crystal	symmetry	system	method	remark	defect formation energy ΔH$_{D}$,q (q = +3, E$_{F}$ = E$_{V}$) [eV]	defect formation energy ΔH$_{D}$,q (q = +2, E$_{F}$ = E$_{V}$) [eV]	defect formation energy ΔH$_{D}$,q (q = +1, E$_{F}$ = E$_{V}$) [eV]	defect formation energy ΔH$_{D}$,q (q = 0, E$_{F}$ = E$_{V}$) [eV]	defect formation energy ΔH$_{D}$,q (q = -1, E$_{F}$ = E$_{V}$) [eV]
aluminium nitride (AlN)	#216	Si atom occupying a N lattice site (Si$_{\mathrm{N}}$), at the chemical potential limit most favorable to the defect	r2SCAN with HSE06 band edges	further charges may be stable	0.77	1.91	3.54	5.94	9.20